Simulation summary

Compound; Symmetry; System; Method; Remark; Result
Al2Cr3V; P4mm, No. 99; -; r2SCAN meta-GGA; -; "ε″ (interband, 3 eV) 19; ε″ (interband, 5 eV) 9.3"
GaHg2CuS4; I-4, No. 82; electron transport; r2SCAN + SOC; The undoped crystal's own electrons and holes change the coefficient by 10 μV/K or more up to 10¹⁸ per cm³ at 600 K and up to 10¹⁹ at 900 K, and the second set's often at heavier doping and lower temperature too. Those values hang on the gap, and on giving electrons and holes the same relaxation time. r2SCAN usually makes a gap too narrow. HSE06 gives these bands a gap of 0.97 eV; "thermopower at 600 K for a doping level of 1e+18 cm⁻³ -124 μV K⁻¹; thermopower at 600 K for a doping level of 1e+19 cm⁻³ -103 μV K⁻¹"